## SrAl3 (space group Pmmn)
DFT-r2SCAN results
wavelength (dip in reflectance): 650 nm
reflectance (dip in reflectance): 61 %

## calcium ruthenium rhodium boride (CaRuRhB2) (space group No. 119)
DFT-r2SCAN results
wavelength (dip in reflectance): 450 nm
reflectance (dip in reflectance): 29 %